r2SCAN meta-GGA run on Tc2ScSi (Cmcm) finished: volume of the conventional unit cell = 246.9 Å³, number of atoms in the cell = 16
r²SCAN+rVV10 run on CuRbCl3 (Pbcn) finished: unit-cell volume = 493.2 Å³, number of formula units Z = 4
DFT (PBEsol) run on MoTi2 (I4/mmm) finished: unit cell volume (6 atoms) = 95.40 Å³
PW91 run on Ir (P63/mmc) finished: unit cell volume = 58.54 Å³, number of atoms in the cell = 4
rev-vdW-DF2 run on CsXe34I (P-6m2) finished: volume of the conventional unit cell = 2079 Å³, number of atoms in the cell = 36, volume per atom = 57.74 Å³
PET-MAD-S 1.6 (machine-learned potential) run on Rh2BaSb2 (I4/mmm) finished: volume of the conventional unit cell (10 atoms) = 252.3 Å³
DFT-LDA run on GaKPH (P3m1) finished: cell volume (4 atoms) = 74.79 Å³
r2SCAN meta-GGA run on ReTaNiO6 (P4_2nm) finished: unit-cell volume = 197.1 Å³, number of formula units Z = 2, volume per atom = 10.95 Å³
r²SCAN+rVV10 run on SnCdBr4 (C2/m) finished: unit cell volume (12 atoms) = 376.6 Å³, volume per atom = 31.38 Å³
r²SCAN+rVV10 run on BaPdSnBi (Cmcm) finished: cell volume V (16 atoms) = 463.8 Å³
DFT (PBEsol) run on InC (P63/mmc) finished: conventional cell volume = 63.44 Å³, number of atoms in the cell = 4
r2SCAN meta-GGA run on NpPaO4 (R-3m) finished: volume of the unit cell (hexagonal axes) = 246.6 Å³, number of atoms in the cell = 18
r2SCAN meta-GGA run on Sr3TaNb2O9 (P-3m1) finished: unit cell volume = 197.5 Å³, number of formula units Z = 1
DFT (PBEsol) run on BiZr (P2_13) finished: volume of the conventional unit cell (8 atoms) = 190.2 Å³
r2SCAN meta-GGA run on ordered W0.5Mo0.5 (C2/m) finished: unit cell volume = 252.5 Å³, number of atoms in the cell = 16, volume per atom = 15.78 Å³
MACE-MPA-0 (machine-learned potential) run on TiCrNiAl (F-43m) finished: volume of the unit cell (Z = 4) = 214.2 Å³, volume per atom = 13.39 Å³
r2SCAN meta-GGA run on Ga3Ni4Si (R3) finished: unit cell volume (hexagonal axes, Z = 3) = 286.1 Å³
r2SCAN meta-GGA run on inverse perovskite InSm3N finished: unit cell volume (Z = 1) = 120.7 Å³
HISS run on Co4AuSc (F-43m) finished: volume of the conventional unit cell = 344.2 Å³, number of atoms in the cell = 24
DFT (PBEsol) run on MoVTi2C4 (P2/m) finished: volume of the unit cell (Z = 1) = 77.02 Å³, volume per atom = 9.627 Å³
r2SCAN meta-GGA run on ThAs (Fm-3m) finished: unit-cell volume = 217.3 Å³, number of formula units Z = 4, volume per atom = 27.16 Å³
r2SCAN meta-GGA run on MgYLa (C2/m) finished: volume of the unit cell (Z = 4) = 379.4 Å³
r²SCAN+rVV10 run on AlSb (Pnnm) finished: unit cell volume (Z = 4) = 239.9 Å³
r²SCAN+rVV10 run on AuDyBaSe3 (Cmcm) finished: unit cell volume (Z = 4) = 630.7 Å³
r²SCAN+rVV10 run on Re2Pb3O8F4 (C2) finished: unit-cell volume = 542.6 Å³, number of formula units Z = 2
r2SCAN meta-GGA run on PbF2 (P-62c) finished: unit cell volume = 287.8 Å³, number of atoms in the cell = 18, volume per atom = 15.99 Å³
PBE+D3(BJ) run on TaZrTeS3 (Pm) finished: unit cell volume = 131.4 Å³, number of formula units Z = 1
r²SCAN+rVV10 run on CdHgAsI2 (P2_1/c) finished: unit-cell volume (20 atoms) = 621.0 Å³
r²SCAN+rVV10 run on HfMgNa2Te4 (P2/m) finished: volume of the unit cell = 226.9 Å³, number of atoms in the cell = 8
MS0 run on HfPt2Ge2 (I4/mmm) finished: volume of the conventional unit cell (10 atoms) = 169.5 Å³, volume per atom = 16.95 Å³
DFT (PBEsol) run on ZrKTe2 (R3m) (remark: doubtful: it relaxed to a cell whose proportions differ from the given one's by over 8%) finished: unit cell volume (hexagonal axes, 12 atoms) = 361.9 Å³
HSE06 hybrid DFT run on baddeleyite-type TiO2 finished: unit cell volume (12 atoms) = 115.1 Å³